Computed values

Compound	Symmetry	System	Method	Remark	Result
tetragonal CeRb<sub>2</sub>Br<sub>2</sub>Cl<sub>4</sub>	I4/mmm, no. 139	-	r2SCAN+rVV10 shifted to the HSE06 gap	-	photon energy hν at the 1 per micron onset of direct absorption 3.14 eV; computed E<sub>onset</sub> − E<sub>g</sub> 0.23 eV; photon energy hν at the 10 per micron onset of direct absorption 3.44 eV; α<sub>direct</sub> at λ = 589 nm 0.00 per μm; ideal solar cell efficiency for a 0.5 μm thick absorber with direct absorption only 2.9 %
orthorhombic SiCl<sub>3</sub>F	Pnma, no. 62	-	r2SCAN+rVV10	-	ΔH<sub>f</sub> -2.0 eV per atom
monoclinic InTlAg<sub>2</sub>I<sub>4</sub>	P2/m, no. 10	lattice parameters set to Na<sub>2</sub>TlInI<sub>4</sub> values	PBEsol	-	lowest Γ-point phonon frequency excluding acoustic modes (imaginary reported as negative) -27.96 cm⁻¹; direction-averaged optical dielectric constant 7.178; polarization-averaged long-wavelength refractive index 2.679
monoclinic IrY<sub>2</sub>LiO<sub>6</sub>	P2<sub>1</sub>/c, no. 14	-	r2SCAN	-	maximum spin moment within an atomic sphere 0.80 μ_B; energy change from the most favourable altermagnetic order to the most favourable competing order -18 meV per magnetic atom
tetragonal PdCo<sub>2</sub>Y<sub>2</sub>	I4/mmm, no. 139	double counting: fixed, bands: r2scan, kelvin: 600	r2SCAN+DMFT at 600 K with a fixed double counting	-	magnetic-ion contribution to the states at the poorer edge of the DMFT gap (0 if there is no gap or a wide band sets it) 0.00 %
cubic Al<sub>20</sub>Ti<sub>2</sub>La	Fd-3m, no. 227	-	optB88-vdW	-	net spin moment 0.0 μ_B/atom
monoclinic Nd<sub>2</sub>B<sub>5</sub>	C2/c, no. 15	-	r2SCAN	metallic, and in good metals electrons carry most of the heat	ratio of bulk modulus to shear modulus 1.57; longitudinal elastic wave velocity (v<sub>l</sub>) 6.10 km/s; speed of sound (transverse waves) 3.58 km/s; average sound velocity 3.97 km/s; Debye temperature 495 K; κ<sub>L</sub>,min 1.3 W m⁻¹ K⁻¹
tetragonal In<sub>3</sub>Gd<sub>2</sub>Ce	P4/mmm, no. 123	-	PBEsol	-	ΔH<sub>f</sub> -0.5 eV per atom
tetragonal Ga<sub>2</sub>Lu<sub>2</sub>La	I4/mmm, no. 139	-	PBEsol	-	elastic tensor component C<sub>33</sub> 126.6 GPa; elastic tensor component C<sub>44</sub> 35.28 GPa; polycrystalline Poisson's ratio ν (Hill average) 0.268; polycrystalline longitudinal elastic wave velocity v<sub>l</sub> 3.601 km/s; aggregate shear-wave velocity V<sub>S</sub> 2.028 km/s; Debye temperature Θ<sub>D</sub> from the average sound velocity 229.4 K
Ga16W2O24Se3S	Pm	-	r2SCAN with spin-orbit coupling	-	spin splitting at the top of the valence band with the r2SCAN meta-GGA 437 meV; r2SCAN spin splitting at the conduction band minimum 175 meV; valley splitting energy at the top of the valence band with the r2SCAN meta-GGA 437 meV
tetragonal CuPt<sub>5</sub>W<sub>4</sub>	P4/mmm, no. 123	-	r2SCAN	-	imaginary part of the interband dielectric function at 3 eV 21; imaginary part of the interband dielectric function at 5 eV 12
orthorhombic Sn<sub>2</sub>Au<sub>3</sub>Mg<sub>8</sub>	Cmmm, no. 65	-	r2SCAN	-	imaginary part of the interband dielectric function at 3 eV 16; imaginary part of the interband dielectric function at 5 eV 3.6
Ba2AuZn4Ga3	P-4m2	-	r2SCAN	-	imaginary part of the interband dielectric function at 3 eV 10; imaginary part of the interband dielectric function at 5 eV 5.8
Zr3TiBi2	Immm	-	r2SCAN	-	net spin moment 0.0 μ_B/atom
rhombohedral Ga<sub>2</sub>InYI<sub>6</sub>	R3, no. 146	-	r2SCAN+rVV10	-	ΔH<sub>f</sub> -0.8 eV per atom
triclinic C<sub>22</sub>H<sub>30</sub>FeO<sub>4</sub>	P-1, no. 2	-	r2SCAN+rVV10 shifted to the HSE06 gap	-	photon energy hν at the 1 per micron onset of direct absorption 5.64 eV; computed E<sub>onset</sub> − E<sub>g</sub> 0.51 eV; photon energy hν at the 10 per micron onset of direct absorption 6.51 eV; α<sub>direct</sub> at λ = 589 nm 0.00 per μm; ideal solar cell efficiency for a 0.5 μm thick absorber with direct absorption only 0.0 %
orthorhombic SnPd<sub>2</sub>Y<sub>2</sub>	Immm, no. 71	-	r2SCAN	-	Sn-site V<sub>zz</sub> -1.85 ×10²¹ V/m²; η of the EFG at Sn 0.84
monoclinic In<sub>3</sub>Au<sub>2</sub>Y<sub>2</sub>	C2/m, no. 12	-	r2SCAN	-	DOS(E<sub>F</sub>) 0.41 per eV per atom
rhombohedral FeH<sub>6</sub>P<sub>3</sub>O<sub>6</sub>	R-3, no. 148	-	HSE06	-	clamped-ion dielectric permittivity ε(∞) 3.03; refractive index 1.74; birefringence 0.103; below-bandgap Fresnel reflectance 0.073; clamped-ion polarisability 15.7 Å³ per formula unit
monoclinic La<sub>2</sub>O<sub>4</sub>	C2/m, no. 12	at T = 600 K	r2SCAN	-	phonon frequency at which cumulative κ<sub>lat</sub> reaches 50% of the total 72 cm⁻¹; phonon frequency at which cumulative κ<sub>lat</sub> reaches 90% of the total 158 cm⁻¹
rhombohedral GaTa<sub>2</sub>C	R3m, no. 160	-	r2SCAN	-	elastic modulus c<sub>11</sub> 369 GPa; elastic modulus c<sub>12</sub> 119 GPa; elastic modulus c<sub>13</sub> 148 GPa; elastic modulus c<sub>33</sub> 340 GPa; elastic modulus c<sub>44</sub> 146 GPa; elastic modulus c<sub>14</sub> -26.0 GPa
orthorhombic GaMgON	Pca2<sub>1</sub>, no. 29	-	r2SCANh	-	clamped-ion dielectric permittivity ε(∞) 3.87; lowest zone-center optical phonon frequency 141 cm⁻¹; highest Γ-point phonon frequency including LO–TO splitting 763 cm⁻¹
orthorhombic Al<sub>3</sub>Ni<sub>5</sub>	Cmmm, no. 65	Mn<sub>Ni</sub> (next to 4 Al and 8 Ni), 1 in every 20 substituted	LDA	-	D(E) averaged from about 0.4 eV below to about 0.4 eV above E<sub>F</sub> 0.523 states/eV per atom; spin polarisation in the vicinity of the Fermi level -8.57 %; total spin magnetic moment of the cell 3.231 μ_B; largest single-site spin moment (m<sub>max</sub>) 2.989 μ_B
rhombohedral CdMgI<sub>4</sub>	R-3m, no. 166	-	r2SCAN+rVV10	-	d<sub>NN</sub>(Mg–I) 2.93 Å; d<sub>NN</sub>(Cd–I) 2.98 Å